Simulation summary

GaAlAsP [Cm]
functional: r2SCAN+D4
cell volume V: 512.4 Å³
number of formula units Z: 6
volume per atom: 21.35 Å³

NaSrHfSbO6 [F-43m]
functional: r²SCAN
cell volume V: 518.8 Å³
number of atoms in the cell: 40

FeRh<sub>4</sub>Ni [Pm]
functional: r²SCAN
cell volume V (6 atoms): 79.16 Å³

Ca<sub>2</sub>SiTe<sub>4</sub> [P2<sub>1</sub>/m]
functional: MACE-MPA-0+D3(BJ) (machine-learned potential)
cell volume V (14 atoms): 426.7 Å³
volume per atom: 30.48 Å³

NiAlSi [F-43m]
functional: r²SCAN
cell volume V (12 atoms): 164.5 Å³

silver aluminum sulfide [P3m1]
functional: WC
cell volume V: 72.80 Å³
number of atoms in the cell: 4

MgCd<sub>3</sub>Te<sub>4</sub> [P3m1]
functional: HSE
cell volume V: 279.5 Å³
number of atoms in the cell: 8

PrCu₄Ag [F4̄3m]
functional: r²SCAN
cell volume V: 375.6 Å³
number of atoms in the cell: 24

GaAlO<sub>3</sub> [Cm]
functional: LDA
cell volume V (Z = 4): 194.6 Å³

silver [R-3m]
functional: EAM (force field)
cell volume V (hexagonal axes): 153.9 Å³
number of atoms in the cell: 9

CoAu<sub>2</sub>CuSn<sub>4</sub> [P3m1]
functional: GGA-PBEsol
cell volume V (8 atoms): 157.3 Å³

SiGe<sub>7</sub> [P3m1]
functional: GFN1-xTB (tight binding)
cell volume V: 192.2 Å³
number of atoms in the cell: 8

SrPdO<sub>2</sub> [P4/mmm]
functional: GGA-PBE
cell volume V (Z = 1): 58.48 Å³
volume per atom: 14.62 Å³

Ta<sub>2</sub>Ru [P4/mmm]
functional: SevenNet-l3i5 (machine-learned potential)
cell volume V: 100.8 Å³
number of atoms in the cell: 6

MoSi2-type Ti2Pd [I4/mmm]
functional: HSE
cell volume V (6 atoms): 95.12 Å³
volume per atom: 15.85 Å³

Mo2PtC [P-3m1]
functional: GGA-PBEsol
cell volume V (Z = 1): 50.97 Å³